Q: What does r²SCAN+rVV10 give for C9H11N3O2 (P-1, triclinic)?
A: The average volume per atom is 9 Å3/atom.

Q: What does r²SCAN+rVV10 give for spinel Lu2MnSe4 (600 K)?
A: The median mean free path of heat-carrying phonons is 48 nm, the κ-weighted median phonon speed is 1.8 km s⁻¹ and the median relaxation time of heat-carrying phonons is 22 ps.

Q: What does hybrid DFT (HSE06) give for IrRh4 (I4/m)?
A: The mean density of states in a window of roughly ±0.2 eV centred on EF is 0.926 states/eV per atom.

Q: What does DFT (r2SCAN) give for a nanosheet of ZrWMoS6?
A: The a-axis length is 3.304 angstrom, the cell length b is 17.29 angstrom and the thickness between the outermost atoms is 3.194 angstrom.

Task: estimate the r²SCAN+rVV10 with HSE06 band edges result for a copper interstitial in sulvanite-type Cu3NbTe4.
Answer: (+1/0) donor level above the valence band 1.23 eV and (+1/0) donor level below the conduction band 0.29 eV

Task: estimate the DFT (r2SCAN) result for MgIr4Si6 (I-42m, tetragonal).
Answer: PDOS(EF) of iridium 5d orbitals per eV per atom of Ir 0.088 and PDOS(EF) of silicon 3p orbitals per eV per atom of Si 0.11

Task: estimate the r²SCAN+rVV10 result for KCu2IBr2 (P21/m).
Answer: electron mass 9° off the a-axis 0.32 mₑ, effective electron mass at 9° to the ab-plane normal 0.41 mₑ and electron effective mass me* along the b direction 0.42 mₑ

Task: estimate the r²SCAN+U result for Ba(VO)2(PO4)2 (P21/c).
Answer: site magnetic moment (max.) 0.72 μB, saturation magnetisation μ_0M_s 0.00 T and energy of the lowest non-ferromagnetic order relative to the ferromagnetic state -2 meV per magnetic atom

Q: What does r²SCAN with HSE06 band edges give for a missing yttrium atom in Y4Si2O7S3 (I4_1/amd, tetragonal) (site multiplicity 16, Wyckoff letter h, frac. coords 0 0.01 0.34) (remark: further charges may be stable)?
A: The emission FWHM at 300 K for electron capture in charge state -2 is 0.57 eV.

Task: estimate the HSE06+BSE result for CaB2SiO6 (R-3) (+1% biaxial strain in the (11-20) plane).
Answer: lowest direct exciton binding energy 1.397 eV, first bright exciton energy EX 6.938 eV and refractive index n at 589 nm with electron-hole interaction 1.783

Q: What does hybrid DFT (HSE06) give for O on I's site in DyBi2O4I (P4/mmm) (remark: 4f levels left out)?
A: The (+1/-1) transition level above the valence band is 0.87 eV and the (+1/-1) transition level below the conduction band is 1.30 eV.

Q: What does DFT (r2SCAN) give for CaCu2SiTeSe3 (Cm, monoclinic)?
A: The average volume per atom is 24 Å3/atom.